Calculated properties

When Ag3 Na1 Te4 Ti1 in P$\bar{4}$3m is calculated with sX-LDA, the computed smallest direct gap is 1.843 eV. We ran HISS on K4SiGeP4 in I222 (-1% uniaxial strain along [001]) and found that its computed smallest direct gap is 2.563 eV. We ran DD-RSH-CAM on ordered Mg$_{0.5}$Cd$_{0.5}$Te in P$\bar{4}$m2 and found that its computed smallest direct gap is 2.648 eV. We ran GW (G0W0 from HSE06) on As3 K1 Mg4 in P4/mmm and found that its computed smallest direct gap is 2.344 eV. When C1 F1 La1 O3 in P$\bar{6}$2m is calculated with HISS+SOC, the computed smallest direct gap is 8.136 eV. We ran HISS+SOC on Ca3Sb2S4Te2 in R-3m and found that its computed smallest direct gap is 1.374 eV. When C2 Si1 Zr1 in P3m1 (-1.5% equibiaxial strain in (0001)) is calculated with HSE06@PBE, the computed smallest direct gap is 0.714 eV. When Ag1 F2 K1 in P6$_3$/mmc (-1.5% equibiaxial strain in (11$\bar{2}$0)) is calculated with HSE06, the computed smallest direct gap is 4.039 eV.